Na₂PbGeBr₆ in R3, no. 146, at 3 GPa by r²SCAN => computed energy band gap 2.5 eV
HfIrCu in Cmcm, no. 63 by r²SCAN => D_calc 15.02 g cm⁻³, energy relative to competing phases 28 meV atom⁻¹, cohesive energy (E_coh) 6.49 eV/atom, D(E_F) 0.58 per eV per atom
Y2Ni15Ga2 in R-3m by r²SCAN => partial DOS of Y 4d states at E_F per eV and Y atom 0.33, partial DOS of Ni 3d states at E_F per eV and Ni atom 0.89, partial DOS of Ga 4s states at E_F per eV and Ga atom 0.088, partial DOS of Ga 4p states at E_F per eV and Ga atom 0.29
HfZrSe2Te2 in P-3m1, -0.5% biaxial strain in the (0001) plane by r²SCAN+D3(BJ) => lattice parameter a 3.852 Å, lattice constant c 26.04 Å, D_calc 6.776 g cm⁻³, mean nearest-neighbour (NN) spacing 2.743 Å, shortest Te–neighbor distance in the first coordination shell 2.878 Å, maximum distance from Te to its first-shell neighbors 2.907 Å
LaPtSn₂ in Cmcm, no. 63 by r²SCAN => tin 5s occupation number per atom 1.4, Sn 5s-band center vs. E_F (occupied states) -7.72 eV, tin 5p occupation number per atom 2.7, Sn 5p-band center vs. E_F (occupied states) -3.07 eV
Ti₄O₅N in I2₁2₁2₁, no. 24, double counting: fixed, bands: r2scan, kelvin: 600 by r²SCAN+DMFT at 600 K with a fixed double counting => share of the density of states projected onto magnetic ions at the poorer gap edge in dynamical mean-field theory (0 if there is no gap or a wide band sets it) 0.00 %
Mn₂FeC₆N₆ in P3̄1m, no. 162, Va(Mn)⁰, 30-atom cell by optB88-vdW => total magnetic moment per cell 3 μ_B, largest on-site spin moment 4.390 μ_B
Se-Si glass (48 at.% Si, balance Se) by r²SCAN with HSE06's shift (remark: a learned potential made the glass) => refractive index at 1550 nm 2.438
Ag₅F in Cmmm, no. 65 by r²SCAN => shortest Ag–F distance 2.40 Å, nearest-neighbour spacing d(Ag–Ag) 2.84 Å
Sb-Se-Ge-S glass (29 at.% Se, 16 at.% Ge and 7 at.% S, balance Sb) by r²SCAN with HSE06's shift (remark: a learned potential made the glass) => refractive index at 1550 nm 4.555
Nb2Mo2C3 in C2/m by r²SCAN => average volume per atom 12 A^3/atom
BiTeCl in P6₃mc, no. 186, hole carriers by r²SCAN + spin-orbit coupling (remark: The undoped crystal's own electrons and holes change the coefficient by 10 μV/K or more up to 10¹⁸ per cm³ at 600 K and up to 10¹⁹ at 900 K, and the second set's often at heavier doping and lower temperature too. Those values, of which some even have their sign reversed, hang on the gap, and on giving electrons and holes the same relaxation time. r2SCAN usually makes a gap too narrow. HSE06 gives these bands a gap of 0.78 eV) => max. power factor/τ (Seebeck magnitude ≥ 100 μV/K, T = 300 K) 2.2 ×10¹⁰ W/(m K² s), max. power factor/τ (Seebeck magnitude ≥ 100 μV/K, T = 600 K) 7.2 ×10¹⁰ W/(m K² s)
CdIn₃₅Bi₃₅O in Pm, no. 6 by r²SCAN+rVV10 => formation enthalpy 0.0 eV/atom
ZnGeN₂ in P2₁/c, no. 14, hole carriers by HSE06 + spin-orbit coupling => Seebeck coefficient S at T = 900 K and doping concentration 1e+18 cm⁻³ 763 uV/K, Seebeck coefficient S at T = 900 K and doping concentration 1e+19 cm⁻³ 565 uV/K, Seebeck coefficient S at T = 900 K and doping concentration 1e+20 cm⁻³ 368 uV/K, Seebeck coefficient S at T = 900 K and doping concentration 1e+21 cm⁻³ 182 uV/K
CaV₂O₆ in Pbcn, no. 60 by r²SCAN+rVV10 => total magnetic moment per atom 0.0 μ_B/atom
SrRhZn in P4/nmm, (100) surface, 11.2 Å film by HSE06 (remark: doubtful: it includes the strain energy of another functional's geometry) => γ_surf 0.9 J m-2